First-principles data

At the r²SCAN level, lithium aluminum molybdenum nitride (LiAlMo2N4) in P-3m1, trigonal shows a total magnetic moment of 0.00 μB per formula unit.
According to r²SCAN, lanthanum iridium phosphide (LaIr2P) in Cmcm, orthorhombic has a total magnetic moment of 0.00 μB per formula unit.
According to r²SCAN, the V-Pd compound VPd12 in Im-3, cubic has a total magnetic moment of 0.00 μB per formula unit.
At the r²SCAN level, TiCoPtAl in F-43m shows a total magnetic moment of 2.00 μB per formula unit.
According to r²SCAN, calcium zinc beryllium oxide (CaZn2BeO4) in I-42m, tetragonal has a total magnetic moment of 0.00 μB per formula unit.
According to r²SCAN, DyPtBi in F-43m (remark: other calculations of this phase find no net moment) has a total magnetic moment of 4.90 μB per formula unit.
According to r²SCAN, K3Bi2V3O12 in C2/c has a total magnetic moment of 0.00 μB per formula unit.
According to revPBE, FeMnF4 in Cmmm (remark: another spin order may be lower) has a total magnetic moment of 1.00 μB per formula unit.
At the r²SCAN level, strontium telluride (SrTe2) in Pa-3, cubic shows a total magnetic moment of 0.00 μB per formula unit.
According to r²SCAN, Ca3Ga2Te2O12 in P1, triclinic has a total magnetic moment of 0.00 μB per formula unit.
At the rev-vdW-DF2 level, FeB-type LaSi in Pnma, orthorhombic shows a total magnetic moment of 0.00 μB per formula unit.
According to r²SCAN, the V-Pd compound VPd5 in Cmmm, orthorhombic has a total magnetic moment of 0.00 μB per formula unit.
According to MS2, the Co-Cu-Al compound Co2CuAl in P-6m2, hexagonal (remark: another spin order may be lower) has a total magnetic moment of 2.85 μB per formula unit.
According to TM, the Hf-Mn-Co compound Hf2MnCo3 in P63/mmc, hexagonal (remark: not the ground state; doubtful: the result may owe much to the strain of another method's geometry) has a total magnetic moment of 3.79 μB per formula unit.
According to r²SCAN, ZrTi3In2N2 in P3m1 has a total magnetic moment of 0.00 μB per formula unit.
According to HSE03, the Ca-Mn-Bi compound CaMnBi2 in P4/nmm, tetragonal has a total magnetic moment of 0.00 μB per formula unit.